Fe4Pd5 [I4/mmm] by r2SCAN meta-GGA => energy above hull 43 meV/atom, cohesive energy 4.44 eV/atom, states at Fermi level 0.89 per eV per atom, unenhanced Sommerfeld coefficient 18.90 mJ/(mol K²), density 10.02 g/cm³
monoclinic ZnY<sub>6</sub>Te<sub>3</sub>S<sub>2</sub> [C2/m] by r2SCAN+rVV10 => energy above hull 20 meV/atom, cohesive energy 5.09 eV/atom, states at Fermi level 0.36 per eV per atom, unenhanced Sommerfeld coefficient 10.2 mJ/(mol K²), density 5.65 g/cm³, formation energy with spin-orbit coupling -1.630 eV/atom
rhombohedral ScYSb<sub>2</sub> [R-3m] by r2SCAN+rVV10 => energy above hull 9 meV/atom, cohesive energy 4.80 eV/atom, states at Fermi level 0.13 per eV per atom, unenhanced Sommerfeld coefficient 1.24 mJ/(mol K²), density 5.74 g/cm³, formation energy with spin-orbit coupling -1.260 eV/atom
orthorhombic Al<sub>5</sub>AgY<sub>6</sub> [Cmmm] by r2SCAN meta-GGA => energy above hull 32 meV/atom, cohesive energy 4.22 eV/atom, states at Fermi level 0.45 per eV per atom, unenhanced Sommerfeld coefficient 12.8 mJ/(mol K²), density 4.54 g/cm³
rhombohedral In<sub>4</sub>MgCa<sub>2</sub>Ba [R-3m] by r2SCAN meta-GGA => energy above hull 103 meV/atom, cohesive energy 2.64 eV/atom, states at Fermi level 0.33 per eV per atom, unenhanced Sommerfeld coefficient 6.32 mJ/(mol K²), density 4.63 g/cm³
orthorhombic Pd<sub>2</sub>Y<sub>7</sub>S<sub>2</sub> [Imm2] by r2SCAN meta-GGA => energy above hull 79 meV/atom, cohesive energy 5.01 eV/atom, states at Fermi level 0.75 per eV per atom, unenhanced Sommerfeld coefficient 19.5 mJ/(mol K²), density 5.49 g/cm³
monoclinic Bi<sub>4</sub>RhNi<sub>2</sub> [C2/m] by r2SCAN meta-GGA => energy above hull 41 meV/atom, cohesive energy 3.47 eV/atom, states at Fermi level 0.50 per eV per atom, unenhanced Sommerfeld coefficient 8.19 mJ/(mol K²), density 11.29 g/cm³, formation energy with spin-orbit coupling 0.001 eV/atom
monoclinic Al<sub>7</sub>Mn<sub>5</sub>Zr [Cm] by r2SCAN meta-GGA => energy above hull 87 meV/atom, cohesive energy 3.92 eV/atom, states at Fermi level 0.56 per eV per atom, unenhanced Sommerfeld coefficient 17.3 mJ/(mol K²), density 4.75 g/cm³
hexagonal ZrSbH [P-6m2] by r2SCAN meta-GGA => energy above hull 0.0 meV/atom, cohesive energy 4.27 eV/atom, states at Fermi level 0.003 per eV per atom, unenhanced Sommerfeld coefficient 0.024 mJ/(mol K²), density 7.22 g/cm³, formation energy with spin-orbit coupling -0.747 eV/atom
tetragonal Ir<sub>12</sub>Hf<sub>3</sub>Sc [P4/mmm] by r2SCAN meta-GGA => energy above hull 6 meV/atom, cohesive energy 7.58 eV/atom, states at Fermi level 0.84 per eV per atom, unenhanced Sommerfeld coefficient 31.8 mJ/(mol K²), density 19.65 g/cm³, formation energy with spin-orbit coupling -0.792 eV/atom
orthorhombic Al<sub>2</sub>GaLa [Cmcm] by r2SCAN meta-GGA => energy above hull 31 meV/atom, cohesive energy 4.03 eV/atom, states at Fermi level 0.30 per eV per atom, unenhanced Sommerfeld coefficient 2.80 mJ/(mol K²), density 4.93 g/cm³
ZrFeAl2 [P21/m] by r2SCAN meta-GGA => energy above hull 86 meV/atom, cohesive energy 4.76 eV/atom, states at Fermi level 0.33 per eV per atom, unenhanced Sommerfeld coefficient 3.16 mJ/(mol K²), density 5.14 g/cm³
YTe2S [Cmcm] by r2SCAN+rVV10 => energy above hull 85 meV/atom, cohesive energy 4.39 eV/atom, states at Fermi level 0.15 per eV per atom, unenhanced Sommerfeld coefficient 1.44 mJ/(mol K²), density 5.84 g/cm³, formation energy with spin-orbit coupling -1.281 eV/atom
rhombohedral Ga<sub>2</sub>Zn<sub>2</sub>Ca<sub>2</sub>Sr [R-3m] by r2SCAN meta-GGA => energy above hull 20 meV/atom, cohesive energy 2.50 eV/atom, states at Fermi level 0.37 per eV per atom, unenhanced Sommerfeld coefficient 6.09 mJ/(mol K²), density 4.06 g/cm³
orthorhombic VTbB<sub>4</sub> [Pbam] by r2SCAN meta-GGA => energy above hull 0.0 meV/atom, states at Fermi level 0.18 per eV per atom, unenhanced Sommerfeld coefficient 2.52 mJ/(mol K²), density 6.97 g/cm³
orthorhombic V<sub>3</sub>YBa<sub>2</sub>O<sub>8</sub> [Pmmm] by r2SCAN+U => energy above hull 38 meV/atom, states at Fermi level 0.08 per eV per atom, unenhanced Sommerfeld coefficient 2.5 mJ/(mol K²), density 5.86 g/cm³
Mo4MnSiB2 [I4/mcm] by r2SCAN meta-GGA => energy above hull 0.0 meV/atom, cohesive energy 5.81 eV/atom, states at Fermi level 0.53 per eV per atom, unenhanced Sommerfeld coefficient 10.00 mJ/(mol K²), density 8.37 g/cm³
orthorhombic RhPtO<sub>4</sub> [Cmmm] by r2SCAN meta-GGA => energy above hull 14 meV/atom, cohesive energy 4.52 eV/atom, states at Fermi level 0.39 per eV per atom, unenhanced Sommerfeld coefficient 5.46 mJ/(mol K²), density 9.42 g/cm³, formation energy with spin-orbit coupling -0.796 eV/atom
tetragonal Zn<sub>2</sub>Ni<sub>9</sub>Sb [P4/mmm] by r2SCAN meta-GGA => energy above hull 21 meV/atom, cohesive energy 4.05 eV/atom, states at Fermi level 0.57 per eV per atom, unenhanced Sommerfeld coefficient 16.0 mJ/(mol K²), density 9.36 g/cm³, formation energy with spin-orbit coupling -0.106 eV/atom
orthorhombic TaScC [Pmmn] by r2SCAN meta-GGA => energy above hull 6 meV/atom, cohesive energy 7.17 eV/atom, states at Fermi level 0.30 per eV per atom, unenhanced Sommerfeld coefficient 2.16 mJ/(mol K²), density 8.53 g/cm³, formation energy with spin-orbit coupling -0.636 eV/atom
BaZn2In2 [I4/mmm] by r2SCAN meta-GGA => energy above hull 68 meV/atom, cohesive energy 2.33 eV/atom, states at Fermi level 0.40 per eV per atom, unenhanced Sommerfeld coefficient 4.75 mJ/(mol K²), density 6.39 g/cm³
SrAu₂ZnSn [I4̄m2, No. 119] by r2SCAN meta-GGA => energy above hull 39 meV/atom, cohesive energy 3.23 eV/atom, states at Fermi level 0.46 per eV per atom, unenhanced Sommerfeld coefficient 5.45 mJ/(mol K²), density 9.54 g/cm³, formation energy with spin-orbit coupling -0.567 eV/atom
orthorhombic MnLa<sub>6</sub>Sb<sub>15</sub> [Imm2] by r2SCAN+rVV10 => energy above hull 2 meV/atom, cohesive energy 4.09 eV/atom, states at Fermi level 0.29 per eV per atom, unenhanced Sommerfeld coefficient 15.0 mJ/(mol K²), density 6.82 g/cm³, formation energy with spin-orbit coupling -0.876 eV/atom
cubic FeCo<sub>3</sub>S<sub>4</sub> [P-43m] by r2SCAN meta-GGA => energy above hull 77 meV/atom, cohesive energy 4.28 eV/atom, states at Fermi level 0.37 per eV per atom, unenhanced Sommerfeld coefficient 6.88 mJ/(mol K²), density 4.13 g/cm³